Computed values

Formula, Symmetry, Theory, Remark, Result
In3GaSb2As2, P3m1, r²SCAN, -, volume of the unit cell (8 atoms) 243.1 Å³
Cd₄Mg₂S₄TeSe, "Cm, no. 8", r²SCAN, -, volume of the unit cell (24 atoms) 637.6 Å³
WTa, "Cmme, no. 67", PBEsol, -, volume of the unit cell 132.5 Å³; number of atoms in the cell 8
Al₃Nb₂Hf₃, "P6₃/mcm, no. 193", PBEsol, -, volume of the unit cell (16 atoms) 294.0 Å³
Cs3Bi2Cl9, P-3m1, r2SCAN+rVV10, -, volume of the unit cell (14 atoms) 462.1 Å³
HfTiO6, Pm, HSE06+D3(BJ), -, volume of the unit cell 84.68 Å³; number of formula units Z 1; volume per atom 10.59 Å³
Ag2Ga2SeS3, C2, r²SCAN, -, volume of the unit cell (16 atoms) 357.0 Å³; volume per atom 22.31 Å³
ordered InBr₀.₂Cl₀.₈, "I4/m, no. 87", r2SCAN+rVV10, -, volume of the unit cell 637.4 Å³; number of atoms in the cell 20
TaZrHf₂Si₈, "C222, no. 21", SevenNet-l3i5 (machine-learned potential), -, volume of the unit cell 378.9 Å³; number of formula units Z 2; volume per atom 15.79 Å³
β-copper(II) diphosphate, "C2/m, no. 12", PBEsol, not the ground state, volume of the unit cell (Z = 2) 243.6 Å³
GaB₄NP₄, "R3m, no. 160", PBEsol, -, volume of the unit cell (hexagonal axes) 349.1 Å³; number of formula units Z 3; volume per atom 11.64 Å³
Hf₂Sc₅N₇, "Immm, no. 71", PBEsol, -, volume of the unit cell 312.8 Å³; number of atoms in the cell 28; volume per atom 11.17 Å³